HSE06+SOC run on SrAl₂Ge₂O₈ [P3̄], free carriers (electrons) finished: Seebeck coefficient α for a doping density of 1e+18/cm³ at 600 K = -478 uV/K, Seebeck coefficient α for a doping density of 1e+19/cm³ at 600 K = -283 uV/K, Seebeck coefficient α for a doping density of 1e+20/cm³ at 600 K = -113 uV/K
r²SCAN+rVV10 run on KC₄O₃SF₉ [P1̄] finished: modulus of the sulfur nuclear quadrupole coupling e²Qq/h = 4.36 MHz, highest-frequency S NQR line = 2.18 MHz
r²SCAN+rVV10 run on CdS₂O₆F₂ [P3̄] finished: monolayer thickness excluding van der Waals radii = 6.46 Å, layer strain upon isolation from the bulk = -0.3 %, basal spacing of the crystal = 6.89 Å, distance of closest approach between atoms of different layers = 2.99 Å
MS-B86bl run on Ba₅Sb₂OSe [P4/mmm] finished: theoretical band gap = 0.91 eV
HSE06+SOC run on Sr₃SiO [Imma], free holes finished: highest power factor normalised by the relaxation time at 300 K with a Seebeck coefficient of magnitude no less than 100 microvolts per K = 7.4 ×10¹⁰ W/(m K² s)
GGA-PBEsol run on NbGaF₆ [P312], +0.8% biaxial strain in the (0001) plane finished: relative permittivity εr (electronic contribution, averaged over directions) = 2.503, direction-averaged n(0) = 1.582, Δn (ne − no) = 0.053
GGA-PBEsol run on CaO₂ [Immm], at 5 GPa finished: lowest zone-center optical phonon frequency (negative if imaginary) = 241.2 1/cm
GGA-PBEsol run on GaB₂ [P6/mmm] finished: electronic density of states near the Fermi level (within about 0.4 eV) = 0.167 states/eV per atom
r²SCAN run on V₅Ga [Cmmm] finished: stiffness coefficient c11 = 249 GPa, stiffness coefficient c12 = 77.4 GPa, stiffness coefficient c13 = 122 GPa, stiffness coefficient c22 = 225 GPa, stiffness coefficient c23 = 106 GPa, stiffness coefficient c33 = 233 GPa
r²SCAN+SOC run on Ba₄BiAsO [I4mm], free carriers (electrons) (remark: The undoped crystal's own electrons and holes change the coefficient by 10 μV/K or more up to 10¹⁸ per cm³ at 600 K and up to 10¹⁹ at 900 K, and the second set's often at heavier doping and lower temperature too. Those values hang on the gap, and on giving electrons and holes the same relaxation time. r2SCAN usually makes a gap too narrow. HSE06 gives these bands a gap of 0.70 eV) finished: Seebeck coefficient α for a doping density of 1e+18/cm³ at 300 K = -340 uV/K, Seebeck coefficient α for a doping density of 1e+19/cm³ at 300 K = -160 uV/K, Seebeck coefficient α for a doping density of 1e+20/cm³ at 300 K = -50 uV/K, Seebeck coefficient α for a doping density of 1e+21/cm³ at 300 K = -36 uV/K
GGA-PBEsol run on VFeGaC [P6₃mc] finished: electronic density of states near the Fermi level (within about 0.2 eV) = 0.630 states/eV per atom, spin polarization near EF = -38.29 %, largest atomic spin magnetic moment = 1.376 μ_B, MAE (positive for easy axis) = -0.003 meV per atom, magnetocrystalline anisotropy constant K (K > 0 for an easy axis) = -0.050 MJ/m³, orbital moment of the most magnetic element = 0.021 μ_B
r²SCAN+rVV10 run on CrCu₈ [I4/mmm], (110) face, 10.8 Å film (remark: doubtful: the result may have an error that comes from the set-up or the analysis) finished: largest atomic spin magnetic moment = 3.447 μ_B